DFT results

## LiMgPdAgSb$_2$ (space group Pmm2)
r2SCAN+rVV10 results
conventional cell volume (Z = 1): 125.5 Å³

## ScY (space group R$\bar{3}$m)
PBE results
unit cell volume (hexagonal axes): 170.0 Å³
number of formula units Z: 3

## WMoSe$_3$Te (space group P3m1)
SevenNet-l3i5+D3(BJ) (machine-learned potential) results
unit cell volume: 126.5 Å³
number of formula units Z: 1

## TiCu$_6$Al (space group Pmm2)
EAM (force field) results
remark: doubtful: it relaxed to a cell whose proportions differ from the given one's by over 8%
unit cell volume: 107.4 Å³
number of formula units Z: 1

## Ba$_4$BiTeSBr (space group I$\bar{4}$m2)
MS1 results
cell volume: 658.6 Å³
number of formula units Z: 2

## Mn$_4$FeIr$_3$ (space group I4/mmm)
HSE06 results
remark: doubtful
unit-cell volume: 234.9 Å³
number of atoms in the cell: 16

## Zr$_4$AgAl$_3$ (space group I4/mmm)
r2SCAN+D3(BJ)-ATM results
unit cell volume (16 atoms): 305.6 Å³
volume per atom: 19.10 Å³

## Pt$_2$BeGe (space group Fm$\bar{3}$m)
SevenNet-0 (machine-learned potential) results
volume of the unit cell (Z = 4): 225.3 Å³

## InAl$_5$P$_4$As$_2$ (space group P3m1)
rMS-RPBEl results
unit cell volume: 270.6 Å³
number of formula units Z: 1

## ZrCoNi (space group Cmcm)
HSE06 results
conventional cell volume (12 atoms): 166.0 Å³
volume per atom: 13.83 Å³

## Li$_4$NbSe$_2$Cl$_3$ (space group P$\bar{6}$m2)
HSE06+D3 results
unit cell volume (10 atoms): 159.2 Å³

## Sr$_2$NCl (space group R$\bar{3}$m)
r2SCAN results
unit cell volume (hexagonal axes): 276.3 Å³
number of atoms in the cell: 12

## TlHF$_2$ (space group C2/m)
r2SCAN results
unit cell volume: 154.1 Å³
number of atoms in the cell: 8

## B3 ZnO
LDA results
unit cell volume: 92.01 Å³
number of formula units Z: 4

## LaZnGa (space group Imm2)
r2SCAN+SOC results
cell volume (12 atoms): 269.9 Å³

## AgCuAl3 (space group R3m)
EAM (force field) results
volume of the unit cell (hexagonal axes): 237.7 Å³
number of atoms in the cell: 15